DFT results

| compound | symmetry | observed | functional | calculated direct band gap [eV] | calculated electronic band gap E_g with SOC included [eV] |
|---|---|---|---|---|---|
| alpha-CsCl | Pm-3m | band gap = 8.3 eV, band gap = 8.3 eV (CsCl type, mostly low-temperature values) | hybrid DFT (HSE06) | 6.66 | 6.60 |